{"compound": "Au3Cu2In", "space_group": "P-6m2", "method": "r²SCAN", "unit-cell volume (Z = 1) [Å³]": 99.14, "volume per atom [Å³]": 16.52}
{"compound": "TlZnCsF4", "space_group": "I4mm, tetragonal", "method": "LDA", "unit-cell volume (Z = 2) [Å³]": 234.6}
{"compound": "MoWTeS3", "space_group": "P3m1, trigonal", "method": "optB88-vdW", "unit-cell volume (6 atoms) [Å³]": 121.3, "volume per atom [Å³]": 20.21}
{"compound": "Ni12GeSi3", "space_group": "P4/mmm, tetragonal", "method": "r²SCAN", "unit-cell volume [Å³]": 168.8, "number of formula units Z": 1}
{"compound": "NiIrGe2", "space_group": "P21/c", "method": "r2SCAN+rVV10", "unit-cell volume [Å³]": 230.9, "number of atoms in the cell": 16}
{"compound": "half-Heusler CoZrAs", "method": "PET-OMat-S (machine-learned potential)", "unit-cell volume [Å³]": 198.8, "number of formula units Z": 4}
{"compound": "CuNi4Sc", "space_group": "F-43m, cubic", "method": "r²SCAN", "unit-cell volume (Z = 4) [Å³]": 294.5, "volume per atom [Å³]": 12.27}
{"compound": "HfLaNaO4", "space_group": "P4/nmm, tetragonal", "method": "PBEsol", "unit-cell volume (14 atoms) [Å³]": 205.3}
{"compound": "Sn4Ni3", "space_group": "C2/m, monoclinic", "method": "PET-OMat-S (machine-learned potential)", "unit-cell volume [Å³]": 254.8, "number of formula units Z": 2}
{"compound": "AlCd2AgSe4", "space_group": "Cm, monoclinic", "method": "PBEsol", "unit-cell volume (16 atoms) [Å³]": 418.7, "volume per atom [Å³]": 26.17}
{"compound": "alpha′-InAg3", "space_group": "Pm-3m, cubic", "method": "PBEsol+SOC", "unit-cell volume (4 atoms) [Å³]": 70.82}
{"compound": "cubic potassium hexabromostannate(IV)", "method": "r²SCAN", "unit-cell volume (36 atoms) [Å³]": 1203, "volume per atom [Å³]": 33.42}
{"compound": "high tridymite (silicon(IV) oxide)", "method": "PET-OMat-S (machine-learned potential)", "unit-cell volume (12 atoms) [Å³]": 207.4}
{"compound": "Au2Gd4O9", "space_group": "Pbcn, orthorhombic", "method": "r²SCAN", "unit-cell volume [Å³]": 826.8, "number of atoms in the cell": 60}
{"compound": "Sr2YLaIr", "space_group": "P4/mmm", "method": "HISS", "unit-cell volume (5 atoms) [Å³]": 195.9, "volume per atom [Å³]": 39.17}
{"compound": "bct elemental tin", "space_group": "I4/mmm, tetragonal", "method": "r²SCAN", "unit-cell volume [Å³]": 53.84, "number of atoms in the cell": 2}
{"compound": "NbHfC2", "space_group": "R-3m, rhombohedral", "method": "PBEsol", "unit-cell volume (hexagonal axes, Z = 3) [Å³]": 138.6, "volume per atom [Å³]": 11.55}
{"compound": "InNi2Sb3", "space_group": "P-6m2, hexagonal", "method": "r2SCAN+rVV10", "unit-cell volume [Å³]": 125.6, "number of atoms in the cell": 6}
{"compound": "CdZnS2", "space_group": "R3m", "method": "Stillinger-Weber (force field)", "unit-cell volume (hexagonal axes) [Å³]": 265.9, "number of formula units Z": 3}
{"compound": "Ta2Nb3TiC6", "space_group": "P3m1", "method": "MACE-MPA-0 (machine-learned potential)", "unit-cell volume [Å³]": 133.7, "number of formula units Z": 1}
{"compound": "cesium tetrathiotungstate", "space_group": "Pm, monoclinic", "method": "r2SCAN+rVV10", "unit-cell volume (Z = 2) [Å³]": 469.8}
{"compound": "cadmium(II) telluride", "method": "LDA", "unit-cell volume [Å³]": 260.8, "number of atoms in the cell": 8}
{"compound": "gallium monoarsenide", "space_group": "P63/mmc, hexagonal", "method": "PET-MAD-S 1.6 (machine-learned potential)", "unit-cell volume (Z = 2) [Å³]": 76.74, "volume per atom [Å³]": 19.19}
{"compound": "SnZn12Si5O24", "space_group": "P1, triclinic", "method": "r2SCANh", "unit-cell volume (Z = 1) [Å³]": 532.1}
{"compound": "PdNiAuIn2", "space_group": "P3m1", "method": "HSE06", "unit-cell volume (Z = 1) [Å³]": 90.19}
{"compound": "Au3Ca2Sr", "space_group": "P4/mmm, tetragonal", "method": "MS-B86bl", "unit-cell volume (Z = 1) [Å³]": 152.9}
{"compound": "PtSn2WS8", "space_group": "P2/m, monoclinic", "method": "rev-vdW-DF2", "unit-cell volume [Å³]": 249.8, "number of atoms in the cell": 12}
{"compound": "Sn7MgO8", "space_group": "I4mm, tetragonal", "method": "MACE-MPA-0+D3(BJ) (machine-learned potential)", "unit-cell volume [Å³]": 573.2, "number of formula units Z": 2}
{"compound": "Ni3Ca", "space_group": "R-3m, rhombohedral", "method": "r²SCAN", "unit-cell volume (hexagonal axes, 36 atoms) [Å³]": 510.1}
{"compound": "V2W5", "space_group": "C2/m", "method": "MACE-MPA-0 (machine-learned potential)", "unit-cell volume (Z = 2) [Å³]": 215.7}
{"compound": "Ni9ZrMg2", "space_group": "R-3m, rhombohedral", "method": "r²SCAN", "unit-cell volume (hexagonal axes, Z = 3) [Å³]": 453.6}
{"compound": "Zr6Mn7", "space_group": "C2/m", "method": "r²SCAN", "unit-cell volume [Å³]": 467.5, "number of formula units Z": 2}